[r2SCAN+rVV10 with HSE06 band edges] BaAg2GeSe4 (I222), La-for-Ba substitution, at the allowed chemical potentials that minimize its formation energy: defect formation energy ΔH_D,q (q = +1, E_F = E_V) = 0.61 eV
[r2SCAN+rVV10 with HSE06 band edges] defect chalcopyrite zinc gallium telluride, Te interstitial, at the allowed chemical potentials that minimize its formation energy (remark: further charges may be stable): defect formation energy ΔH_D,q (q = +4, E_F = E_V) = 2.59 eV, defect formation energy ΔH_D,q (q = +3, E_F = E_V) = 1.94 eV, defect formation energy ΔH_D,q (q = -1, E_F = E_V) = 3.69 eV
[r2SCAN with HSE06 band edges] Sr2InTaO6 (I4/m), Li on Sr's site, in the growth that favours it most (remark: The perfect crystal gains by a distortion that a defect or a carrier set off in another calculation, so it is probably unstable at 0 K, and these numbers are for the undistorted form): defect formation energy ΔH_D,q (q = 0, E_F = E_V) = 2.28 eV, defect formation energy ΔH_D,q (q = -1, E_F = E_V) = 3.31 eV
[r2SCAN with HSE06 band edges] zinc-blende GaAs (F-43m), Ce on Ga's site, in the growth that favours it most: defect formation energy ΔH_D,q (q = +1, E_F = E_V) = 2.73 eV, defect formation energy ΔH_D,q (q = 0, E_F = E_V) = 2.99 eV, defect formation energy ΔH_D,q (q = -1, E_F = E_V) = 4.89 eV
[r2SCAN+rVV10 with HSE06 band edges] Mg2CdTe3 (Cc), interstitial H, in the growth that favours it most: defect formation energy ΔH_D,q (q = +1, E_F = E_V) = 0.84 eV, defect formation energy ΔH_D,q (q = -1, E_F = E_V) = 3.34 eV
[r2SCAN+rVV10 with HSE06 band edges] AgCuInGaTe4 (I-4), Sr on Ag's site, in the growth that favours it most: defect formation energy ΔH_D,q (q = +1, E_F = E_V) = 1.20 eV, defect formation energy ΔH_D,q (q = 0, E_F = E_V) = 2.30 eV, defect formation energy ΔH_D,q (q = -1, E_F = E_V) = 3.64 eV
[r2SCAN with HSE06 band edges] parawollastonite (calcium metasilicate), H interstitial, at the allowed chemical potentials that minimize its formation energy: defect formation energy ΔH_D,q (q = +1, E_F = E_V) = -2.31 eV, defect formation energy ΔH_D,q (q = 0, E_F = E_V) = 3.18 eV, defect formation energy ΔH_D,q (q = -1, E_F = E_V) = 6.71 eV
[r2SCAN with HSE06 band edges] La3YO6 (R-3), La vacancy, in the growth that favours it most: defect formation energy ΔH_D,q (q = +1, E_F = E_V) = 4.43 eV, defect formation energy ΔH_D,q (q = -1, E_F = E_V) = 6.93 eV, defect formation energy ΔH_D,q (q = -2, E_F = E_V) = 8.00 eV, defect formation energy ΔH_D,q (q = -3, E_F = E_V) = 9.73 eV
[r2SCAN with HSE06 band edges] Y3AlO6 (Cmc21), Al on the Y site, 8b position, fractional coordinates 0.19, 0.39, 0.04, optimal growth conditions for forming the defect (remark: further charges may be stable): defect formation energy ΔH_D,q (q = +1, E_F = E_V) = 0.68 eV, defect formation energy ΔH_D,q (q = 0, E_F = E_V) = 1.61 eV, defect formation energy ΔH_D,q (q = -1, E_F = E_V) = 7.15 eV, defect formation energy ΔH_D,q (q = -2, E_F = E_V) = 12.50 eV
[r2SCAN with HSE06 band edges] MgHgSi2P4 (I-4), H interstitial, at the allowed chemical potentials that minimize its formation energy: defect formation energy ΔH_D,q (q = +1, E_F = E_V) = 0.23 eV, defect formation energy ΔH_D,q (q = 0, E_F = E_V) = 2.38 eV, defect formation energy ΔH_D,q (q = -1, E_F = E_V) = 3.32 eV
[r2SCAN+rVV10 with HSE06 band edges] lead diselenide (Pa-3), N-for-Se substitution, at the allowed chemical potentials that minimize its formation energy: defect formation energy ΔH_D,q (q = 0, E_F = E_V) = 2.89 eV, defect formation energy ΔH_D,q (q = -1, E_F = E_V) = 2.90 eV, defect formation energy ΔH_D,q (q = -2, E_F = E_V) = 2.92 eV, defect formation energy ΔH_D,q (q = -3, E_F = E_V) = 2.98 eV
[r2SCAN with HSE06 band edges] AgMgAsO4 (I-4), Si-for-As substitution, Δμ from equilibrium with the host's decomposition products (remark: further charges may be stable): defect formation energy ΔH_D,q (q = +1, E_F = E_V) = 1.97 eV, defect formation energy ΔH_D,q (q = 0, E_F = E_V) = 1.19 eV, defect formation energy ΔH_D,q (q = -1, E_F = E_V) = 3.24 eV
[r2SCAN with HSE06 band edges] Bi2GeO5 (Cmc21), Sn on Bi's site, in the growth that favours it most: defect formation energy ΔH_D,q (q = 0, E_F = E_V) = 2.00 eV, defect formation energy ΔH_D,q (q = -1, E_F = E_V) = 4.21 eV
[r2SCAN with HSE06 band edges] Au3ScO6 (P-1), Cr-for-Sc substitution, Δμ from equilibrium with the host's decomposition products: defect formation energy ΔH_D,q (q = +2, E_F = E_V) = 0.38 eV, defect formation energy ΔH_D,q (q = +1, E_F = E_V) = -0.09 eV, defect formation energy ΔH_D,q (q = 0, E_F = E_V) = 0.81 eV
[r2SCAN with HSE06 band edges] Mg2(SeO3)F2 (Pnma), N-for-O substitution, Wyckoff 4c, x = 0.16, y = 0.25, z = 0.1, in the chemical potential limit that most favors the defect: defect formation energy ΔH_D,q (q = +1, E_F = E_V) = 3.40 eV, defect formation energy ΔH_D,q (q = 0, E_F = E_V) = 3.85 eV, defect formation energy ΔH_D,q (q = -1, E_F = E_V) = 6.84 eV
[r2SCAN with HSE06 band edges] BaMg5As4 (P-3m1), Ba vacancy, at the allowed chemical potentials that minimize its formation energy: defect formation energy ΔH_D,q (q = +2, E_F = E_V) = 2.65 eV, defect formation energy ΔH_D,q (q = 0, E_F = E_V) = 2.05 eV, defect formation energy ΔH_D,q (q = -1, E_F = E_V) = 2.06 eV, defect formation energy ΔH_D,q (q = -2, E_F = E_V) = 2.10 eV
[r2SCAN with HSE06 band edges] La2Ag2O2TeSe (P4mm), Ag vacancy, at the allowed chemical potentials that minimize its formation energy (remark: further charges may be stable): defect formation energy ΔH_D,q (q = 0, E_F = E_V) = 0.61 eV, defect formation energy ΔH_D,q (q = -1, E_F = E_V) = 0.70 eV
[r2SCAN with HSE06 band edges] BaPdTeO6 (P312), O vacancy, Δμ from equilibrium with the host's decomposition products: defect formation energy ΔH_D,q (q = +2, E_F = E_V) = -0.47 eV, defect formation energy ΔH_D,q (q = +1, E_F = E_V) = 0.23 eV, defect formation energy ΔH_D,q (q = 0, E_F = E_V) = 1.91 eV, defect formation energy ΔH_D,q (q = -1, E_F = E_V) = 4.59 eV, defect formation energy ΔH_D,q (q = -2, E_F = E_V) = 7.83 eV
[r2SCAN with HSE06 band edges] BaAl2O(BO3)2 (R32), O vacancy, 18f (0.03, 0.57, 0.93), growth conditions giving the lowest defect formation energy: defect formation energy ΔH_D,q (q = +2, E_F = E_V) = -3.11 eV, defect formation energy ΔH_D,q (q = +1, E_F = E_V) = -0.34 eV, defect formation energy ΔH_D,q (q = 0, E_F = E_V) = 2.11 eV, defect formation energy ΔH_D,q (q = -1, E_F = E_V) = 8.16 eV, defect formation energy ΔH_D,q (q = -2, E_F = E_V) = 15.22 eV
[r2SCAN with HSE06 band edges] Li4CaB10O16(OH)4 (Pnc2), Mg-for-Li substitution, Wyckoff 4c, x = 0.32, y = 0.55, z = 0.19, in the chemical potential limit that most favors the defect: defect formation energy ΔH_D,q (q = +1, E_F = E_V) = -2.46 eV, defect formation energy ΔH_D,q (q = -1, E_F = E_V) = 6.62 eV
[r2SCAN with HSE06 band edges] YZnPO (R-3m), vanadium-for-Zn substitution, at the allowed chemical potentials that minimize its formation energy: defect formation energy ΔH_D,q (q = -3, E_F = E_V) = 6.68 eV
[r2SCAN with HSE06 band edges] zinc-blende GeSi (F-43m), N-for-Ge substitution, at the allowed chemical potentials that minimize its formation energy: defect formation energy ΔH_D,q (q = +1, E_F = E_V) = 4.13 eV, defect formation energy ΔH_D,q (q = 0, E_F = E_V) = 3.97 eV, defect formation energy ΔH_D,q (q = -1, E_F = E_V) = 4.59 eV, defect formation energy ΔH_D,q (q = -2, E_F = E_V) = 5.77 eV, defect formation energy ΔH_D,q (q = -3, E_F = E_V) = 7.11 eV
[r2SCAN with HSE06 band edges] Ruddlesden-Popper SrLa2Al2O7, Mg-for-Al substitution, at the allowed chemical potentials that minimize its formation energy (remark: further charges may be stable): defect formation energy ΔH_D,q (q = +1, E_F = E_V) = 1.69 eV, defect formation energy ΔH_D,q (q = 0, E_F = E_V) = 1.00 eV, defect formation energy ΔH_D,q (q = -1, E_F = E_V) = 1.90 eV
[r2SCAN with HSE06 band edges] Ba4Hf3O10 (I4/mmm), Er-for-Ba substitution, Wyck. 4e, frac. coords 0 0 0.3, defect's lowest-energy growth limit: defect formation energy ΔH_D,q (q = +1, E_F = E_V) = -2.20 eV
[r2SCAN with HSE06 band edges] orthorhombic Sr2Si (Pnma), Y on Sr's site, site 4c at 0.15 0.25 0.58, in the growth that favours it most (remark: further charges may be stable): defect formation energy ΔH_D,q (q = +1, E_F = E_V) = -0.53 eV, defect formation energy ΔH_D,q (q = 0, E_F = E_V) = 0.28 eV
[r2SCAN+rVV10 with HSE06 band edges] RbSb2 (C2/m), Sn-for-Sb substitution, 4i site at (0.1, 0, 0.61), under the growth conditions most favorable for the defect: defect formation energy ΔH_D,q (q = 0, E_F = E_V) = 0.45 eV, defect formation energy ΔH_D,q (q = -1, E_F = E_V) = 0.56 eV
[r2SCAN with HSE06 band edges] Na2Mg2NiH6 (Pnma), Ni vacancy, Δμ from equilibrium with the host's decomposition products: defect formation energy ΔH_D,q (q = +2, E_F = E_V) = 0.80 eV, defect formation energy ΔH_D,q (q = +1, E_F = E_V) = 1.59 eV, defect formation energy ΔH_D,q (q = 0, E_F = E_V) = 0.90 eV, defect formation energy ΔH_D,q (q = -1, E_F = E_V) = 3.55 eV, defect formation energy ΔH_D,q (q = -2, E_F = E_V) = 6.29 eV
[r2SCAN with HSE06 band edges] MgHgS2 (P3m1), Mg on Hg's site, in the growth that favours it most: defect formation energy ΔH_D,q (q = +2, E_F = E_V) = 0.11 eV, defect formation energy ΔH_D,q (q = 0, E_F = E_V) = -0.10 eV
[r2SCAN with HSE06 band edges] Y4N2S3 (Pnnm), S interstitial, at the allowed chemical potentials that minimize its formation energy (remark: further charges may be stable): defect formation energy ΔH_D,q (q = 0, E_F = E_V) = 3.02 eV, defect formation energy ΔH_D,q (q = -1, E_F = E_V) = 4.62 eV, defect formation energy ΔH_D,q (q = -2, E_F = E_V) = 5.82 eV
[r2SCAN+rVV10 with HSE06 band edges] germanium(IV) sulfide (P42/nmc), Al-for-Ge substitution, at the allowed chemical potentials that minimize its formation energy (remark: further charges may be stable): defect formation energy ΔH_D,q (q = 0, E_F = E_V) = 0.69 eV, defect formation energy ΔH_D,q (q = -1, E_F = E_V) = 1.48 eV
[r2SCAN with HSE06 band edges] Be2TeSe (I-42d), Li-for-Be substitution, at the allowed chemical potentials that minimize its formation energy (remark: further charges may be stable): defect formation energy ΔH_D,q (q = 0, E_F = E_V) = 1.26 eV, defect formation energy ΔH_D,q (q = -1, E_F = E_V) = 1.75 eV
[r2SCAN+rVV10 with HSE06 band edges] CsTmZnTe3 (Cmcm), H interstitial, at the allowed chemical potentials that minimize its formation energy (remark: further charges may be stable): defect formation energy ΔH_D,q (q = +1, E_F = E_V) = 1.19 eV, defect formation energy ΔH_D,q (q = -1, E_F = E_V) = 2.98 eV